Simulation summary

B2 TiOs (Pm-3m) / rVV10 / formation energy -0.7 eV per atom
FeCo3Ir (C2/m, No. 12) / DFT-r2SCAN / formation energy 0.0 eV per atom